compound, space group, theory, remark, bulk over shear modulus, longitudinal sound speed [km/s], transverse sound speed [km/s], mean sound speed [km/s], Debye temperature [K], minimum lattice thermal conductivity [W/(m K)]
Al6Cu3Rh, P3m1, DFT-r2SCAN, "metallic, and in good metals electrons carry most of the heat", 1.50, 6.84, 4.06, 4.50, 546, 1.4
HfS4Sn, C2/m, r2SCAN+rVV10, -, 1.61, 3.56, 2.07, 2.30, 241, 0.53
C13H18N2O7, P1, r2SCAN+rVV10, -, 2.30, 4.06, 2.13, 2.39, 347, 1.1
CaLaMg6, Amm2, DFT-r2SCAN, "metallic, and in good metals electrons carry most of the heat", 2.16, 4.68, 2.50, 2.80, 276, 0.59
Ca4InAl, C2/c, DFT-r2SCAN, "metallic, and in good metals electrons carry most of the heat", 1.92, 4.23, 2.34, 2.61, 244, 0.49
IrMg4Pt3, P4/mmm, DFT-r2SCAN, "metallic, and in good metals electrons carry most of the heat", 2.40, 4.29, 2.22, 2.49, 299, 0.79
CuKSe, P63/mmc, DFT-r2SCAN, -, 1.58, 4.21, 2.46, 2.73, 282, 0.61
Hf2ON2, P1, DFT-r2SCAN, -, 2.09, 5.93, 3.21, 3.58, 456, 1.3